First-principles data

Formula  Symmetry  Functional  Curie-Weiss temperature θCW [K]
Ag2Ni3F8  C2/m  r²SCAN+U  8.0
Gd3FeO6  Cmc2_1  r²SCAN+U  -52
V6FeGa  Amm2  r²SCAN  -1340
SrIrO4  Cmc2_1  r²SCAN  -368
CoNiCuGa  F-43m  r²SCAN  -300
Ti2TaZn6  P6/mmm  r²SCAN  73
In2Cr3F8  P-1  r²SCAN+U+rVV10  -671
PbMnInCl5  C2/c  r²SCAN+U+rVV10  -4.4